1. glassy Ge37In20Se43: r2SCAN+rVV10 (remark: a learned potential made the glass) mean Z*_Ge 1.21 e, mean Z*_In 3.01 e, mean Z*_Se -2.46 e
2. amorphous In79Zn11Al10 oxide: r2SCAN+rVV10 (remark: a learned potential made the glass) mean Z*_Al 2.85 e, mean Z*_In 3.24 e, mean Z*_O -2.13 e, mean Z*_Zn 2.12 e
3. glassy Ta0.51Si0.35Hf0.14O2.255: r2SCAN+rVV10 (remark: a learned potential made the glass; the cells have voids) mean Z*_Hf 4.90 e, mean Z*_O -2.14 e, mean Z*_Si 3.79 e, mean Z*_Ta 5.49 e
4. glassy Si0.61B0.28Al0.11O1.805: r2SCAN+rVV10 (remark: a learned potential made the glass; the cells have voids) mean Z*_Al 2.63 e, mean Z*_B 2.19 e, mean Z*_O -1.59 e, mean Z*_Si 3.21 e
5. glassy Hf0.51Si0.38Al0.11O1.945: r2SCAN+rVV10 (remark: a learned potential made the glass) mean Z*_Al 2.93 e, mean Z*_Hf 4.71 e, mean Z*_O -2.07 e, mean Z*_Si 3.47 e
6. glassy HfAlZrOxNy (Hf:Al:Zr = 71:19:10, O:N = 74:26): r2SCAN+rVV10 (remark: a learned potential made the glass) mean Z*_Al 2.93 e, mean Z*_Hf 4.86 e, mean Z*_N -3.09 e, mean Z*_O -2.52 e, mean Z*_Zr 4.99 e
7. glassy Si0.95Li0.05O1.925: r2SCAN+rVV10 (remark: a learned potential made the glass) mean Z*_Li 1.05 e, mean Z*_O -1.60 e, mean Z*_Si 3.20 e
8. amorphous La61Si22Al11Zr6 oxide: r2SCAN+rVV10 (remark: a learned potential made the glass) mean Z*_Al 2.71 e, mean Z*_La 4.04 e, mean Z*_O -2.29 e, mean Z*_Si 3.17 e, mean Z*_Zr 4.70 e
9. glassy Y0.53Lu0.27Hf0.2O1.6: r2SCAN+rVV10 (remark: a learned potential made the glass) mean Z*_Hf 4.73 e, mean Z*_Lu 3.59 e, mean Z*_O -2.43 e, mean Z*_Y 3.75 e
10. glassy Se0.6Ge0.3Ga0.1: r2SCAN+rVV10 (remark: a learned potential made the glass) mean Z*_Ga 2.47 e, mean Z*_Ge 2.35 e, mean Z*_Se -1.59 e
11. amorphous Hf77Al15Zr8 oxide: r2SCAN+rVV10 (remark: a learned potential made the glass) mean Z*_Al 2.99 e, mean Z*_Hf 4.96 e, mean Z*_O -2.43 e, mean Z*_Zr 4.99 e
12. glassy Sb15Se60Si25: r2SCAN+rVV10 (remark: a learned potential made the glass) mean Z*_Sb 1.48 e, mean Z*_Se -1.31 e, mean Z*_Si 2.30 e
13. glassy As31Se56Si13: r2SCAN+rVV10 (remark: a learned potential made the glass) mean Z*_As 1.09 e, mean Z*_Se -1.16 e, mean Z*_Si 2.37 e
14. glassy Hf0.6Zr0.33Sr0.07O1.93: r2SCAN+rVV10 (remark: a learned potential made the glass) mean Z*_Hf 4.95 e, mean Z*_O -2.52 e, mean Z*_Sr 2.68 e, mean Z*_Zr 5.13 e
15. glassy Hf0.72Al0.28O1.86: r2SCAN+rVV10 (remark: a learned potential made the glass) mean Z*_Al 3.01 e, mean Z*_Hf 4.90 e, mean Z*_O -2.35 e
16. amorphous Ti51Ba49 oxide: r2SCAN+rVV10 (remark: a learned potential made the glass) mean Z*_Ba 2.79 e, mean Z*_O -2.25 e, mean Z*_Ti 4.00 e
17. glassy Al0.6La0.34Ta0.06O1.56: r2SCAN+rVV10 (remark: a learned potential made the glass) mean Z*_Al 2.72 e, mean Z*_La 4.01 e, mean Z*_O -2.12 e, mean Z*_Ta 5.18 e
18. amorphous As42Te39Se19: r2SCAN+rVV10 (remark: a learned potential made the glass) mean Z*_As 1.08 e, mean Z*_Se -1.38 e, mean Z*_Te -0.45 e
19. glassy Hf0.62Si0.27Zr0.11O2: r2SCAN+rVV10 (remark: a learned potential made the glass) mean Z*_Hf 4.87 e, mean Z*_O -2.26 e, mean Z*_Si 3.57 e, mean Z*_Zr 4.83 e
20. amorphous In95Sn5 oxide: r2SCAN+rVV10 (remark: a learned potential made the glass) mean Z*_In 3.27 e, mean Z*_O -2.17 e, mean Z*_Sn 3.98 e
21. glassy S0.5As0.4Se0.1: r2SCAN+rVV10 (remark: a learned potential made the glass) mean Z*_As 1.90 e, mean Z*_S -1.31 e, mean Z*_Se -1.03 e
22. glassy HfLaSiOxNy (Hf:La:Si = 50:39:11, O:N = 87:13): r2SCAN+rVV10 (remark: a learned potential made the glass) mean Z*_Hf 4.65 e, mean Z*_La 4.20 e, mean Z*_N -2.95 e, mean Z*_O -2.48 e, mean Z*_Si 3.34 e
23. glassy Si0.29B0.27Al0.25Ge0.19O1.74: r2SCAN+rVV10 (remark: a learned potential made the glass) mean Z*_Al 2.74 e, mean Z*_B 2.19 e, mean Z*_Ge 3.26 e, mean Z*_O -1.64 e, mean Z*_Si 3.27 e
24. glassy Zr0.94Hf0.06O2: r2SCAN+rVV10 (remark: a learned potential made the glass) mean Z*_Hf 5.05 e, mean Z*_O -2.60 e, mean Z*_Zr 5.20 e
25. amorphous Y3Al5O12: r2SCAN+rVV10 (remark: a learned potential made the glass) mean Z*_Al 2.71 e, mean Z*_O -2.02 e, mean Z*_Y 3.61 e
26. glassy Zr0.67La0.25Ta0.08O1.915: r2SCAN+rVV10 (remark: a learned potential made the glass) mean Z*_La 4.31 e, mean Z*_O -2.60 e, mean Z*_Ta 5.88 e, mean Z*_Zr 5.10 e
27. glassy La0.5Nb0.37Ta0.13O2: r2SCAN+rVV10 (remark: a learned potential made the glass) mean Z*_La 4.36 e, mean Z*_Nb 5.51 e, mean Z*_O -2.46 e, mean Z*_Ta 5.37 e
28. glassy Zn0.62W0.2Ga0.18O1.49: r2SCAN+rVV10 (remark: a learned potential made the glass) mean Z*_Ga 2.96 e, mean Z*_O -1.94 e, mean Z*_W 4.99 e, mean Z*_Zn 2.23 e
29. glassy Al0.54Hf0.41Ta0.05O1.755: r2SCAN+rVV10 (remark: a learned potential made the glass) mean Z*_Al 2.93 e, mean Z*_Hf 4.75 e, mean Z*_O -2.17 e, mean Z*_Ta 5.53 e
30. amorphous HfO₂-Al₂O₃ (31.6 mol% Al₂O₃, balance HfO₂): r2SCAN+rVV10 (remark: a learned potential made the glass) mean Z*_Al 2.94 e, mean Z*_Hf 4.82 e, mean Z*_O -2.22 e
31. glassy In0.71W0.16Zn0.13O1.675: r2SCAN+rVV10 (remark: a learned potential made the glass) mean Z*_In 3.38 e, mean Z*_O -2.19 e, mean Z*_W 6.15 e, mean Z*_Zn 2.19 e
32. glassy Ta0.7Zr0.3O2.35: r2SCAN+rVV10 (remark: a learned potential made the glass) mean Z*_O -2.53 e, mean Z*_Ta 6.20 e, mean Z*_Zr 5.36 e